| compound | symmetry | system | theory | result |
|---|---|---|---|---|
| La12Ni3CdZn3 | #146 | non-spin-polarized | r2SCAN+rVV10 | volume 28.8 Å³/atom |
| MoAs2Te2 | #156 | - | HSE06 | energy of formation -0.20 eV/atom |